{"formula": "Al1 Cu1 Ir1 Ru1", "sg": "P4mm, no. 99", "xc": "PET-OMat-S (machine-learned potential)", "cell volume V [Å³]": 53.83, "number of formula units Z": 1}
{"formula": "Br2 Cl1 Tl3", "sg": "P-3m1, no. 164", "xc": "GGA-PBEsol", "unit-cell volume (6 atoms) [Å³]": 204.1}
{"formula": "CaPd5As2", "sg": "I4/mmm", "xc": "r²SCAN", "cell volume V [Å³]": 273.4, "number of atoms in the cell": 16}
{"formula": "Ni1 Pd1 Si2", "sg": "Pmc2₁, no. 26", "xc": "r²SCAN", "volume of the conventional unit cell [Å³]": 106.5, "number of atoms in the cell": 8, "volume per atom [Å³]": 13.32}